With EV93, we obtain for C6H5IN2 (P-1, triclinic) (at 4 GPa) (remark: doubtful) a me* of 1.62 m0.
Calculations on Al4CO4 (Cmc21, orthorhombic) ([010], [100] shear strain component = +4.5%) with PBEsol yield a me* of 0.38 m0.
With EV93, we obtain for Al2InNP2 (Imm2, orthorhombic) a me* of 0.20 m0.
Calculations on Cr2Si2O7 (C2/m, monoclinic) with r2SCAN+U yield a me* of 2.90 m0.
With HSE06+D3(BJ), we obtain for ordered CaOBr0.25Cl0.75 (Cm, monoclinic) (remark: doubtful) a me* of 1.27 m0.
Calculations on Y2TeH4 (R-3m, rhombohedral) with PBEsol (remark: doubtful) yield a me* of 0.56 m0.
With r2SCAN, we obtain for Rb2HgB9Se9 (P-1) a me* of 0.77 m0.
Calculations on BiAgCs2Cl6 double perovskite (Fm-3m, cubic) ((001) in-plane biaxial strain of -2.25%, no out-of-plane cell relaxation) with SCAN+rVV10 yield a me* of 0.37 m0.
With r2SCAN, we obtain for LuB12H12 (C2/c, monoclinic) a me* of 1.40 m0.
Calculations on Ba3O2Cl2 (C2/m, monoclinic) with r2SCAN+rVV10 yield a me* of 0.49 m0.
Calculations on SnGa2Al2O8 (C2/m, monoclinic) with r2SCAN yield a me* of 0.34 m0.
Calculations on ordered Cs2AgAs0.5Sb0.5 (Amm2, orthorhombic) with mTASK (remark: doubtful) yield a me* of 0.59 m0.